* CoPt3O6 (Cmmm): r2SCAN, quasi-harmonic to first order r2SCAN-calculated average linear thermal expansivity at T = 300 K 6.1 10⁻⁶/K, mean linear CTE (300–1000 K, r2SCAN) 7.5 10⁻⁶/K, thermodynamic Gruneisen parameter γ$_{th}$ at T = 300 K from the r2SCAN meta-GGA 1.46, r2SCAN thermal pressure coefficient at 300 K 3.94 MPa/K